DFT results

We ran r2SCAN on tetragonal Ni7GaGe2 (nickel gallium germanide) [I4/mmm, tetragonal] and found that its colour parameter L* is 81, its a* (CIELAB colour) is 2, its color parameter b* is 8 and its chroma C* is 9.
When cubic ScRuPdGa intermetallic [F-43m, cubic] is calculated with r2SCAN, the partial DOS of Sc 3d states at EF per eV and Sc atom is 0.18, the partial DOS of Ru 4d states at EF per eV and Ru atom is 0.26, the partial DOS of Pd 4d states at EF per eV and Pd atom is 0.13, the partial DOS of Ga 4s states at EF per eV and Ga atom is 0.004 and the partial DOS of Ga 4p states at EF per eV and Ga atom is 0.15.
When tetragonal FeNi2Pd2Cu3 intermetallic [P4mm, tetragonal] is calculated with PBEsol, the mean atomic volume is 12.0 Å^3/atom.
When monoclinic K3PmCl6 (potassium promethium chloride) [P21/c, monoclinic] is calculated with r2SCAN+rVV10 shifted to the HSE06 gap (remark: 4f levels left out), the E_onset (direct absorption, α = 1/μm) is 6.71 eV, the calculated absorption onset relative to the band gap is 0.01 eV, the E_onset (direct absorption, α = 10/μm) is 6.80 eV, the 589 nm absorption coefficient due to k-conserving transitions is 0.00 per μm and the ideal solar conversion efficiency of a 0.5 micron thick PV cell without phonon-assisted absorption is 0.0 %.
When rhombohedral Cu2HgO3 (copper mercury oxide) [R-3m, rhombohedral] is calculated with SevenNet-0 (machine-learned potential), the lowest q = 0 optical phonon frequency ν_opt (minus sign if imaginary) is -154.9 cm^-1.
We ran r2SCAN+rVV10 with HSE06 band edges on a germanium-for-arsenic substitution in orthorhombic SbAsSe3 [Pnma, orthorhombic] and found that its unpaired-spin count for q = 0 is 1 and its unpaired-spin count for q = -1 is 0.00.
We ran r2SCAN on trigonal HfAlCN(01-11) [P3m1, trigonal] (remark: may be polar) and found that its surface energy γ is 2.09 J m⁻².
We ran r2SCAN on rhombohedral RbEuO2 (rubidium europium oxide) [R-3m, rhombohedral] and found that its Rb-site Vzz is -10.9 ×10²¹ V/m², its rubidium electric field gradient (EFG) asymmetry parameter is 0.00, its Rb NQCC (absolute value) is 35.3 MHz, its highest zero-field quadrupole resonance frequency of the Rb nuclei is 17.6 MHz, its O-site Vzz is 1.43 ×10²¹ V/m² and its oxygen electric field gradient (EFG) asymmetry parameter is 0.00.
We ran r2SCAN on Zr2Cu7 [C2/m] and found that its colour parameter L* is 80, its a* (CIELAB colour) is 1, its color parameter b* is 4 and its chroma C* is 4.
We ran r2SCAN on orthorhombic Ti3Ta2Rh intermetallic [Cmmm, orthorhombic] and found that its average QTAIM charge of Ti is 1.08 e, its average QTAIM charge of Ta is -0.75 e and its average QTAIM charge of Rh is -1.75 e.
When trigonal MgAl2Ge2 (magnesium aluminum germanide) [P-3m1, trigonal] is calculated with Meep, on r2SCAN, the dense-line contrast of the mask is 91.6 % and the mask's best-focus shift between two pitches is 16.6 nm.
When CsRb2TiF7 [P4/mbm] is calculated with r2SCAN, the electron effective mass mn* (density of states) is 38 mₑ, the effective density of states in the conduction band at 300 K is 6e+21 cm^-3, the gap to the next-higher conduction band is 0.00 eV, the hole effective mass mh* is 2.4 mₑ, the mh* (DOS) is 11 mₑ and the 300 K effective density of valence-band states NV is 9.2e+20 cm^-3.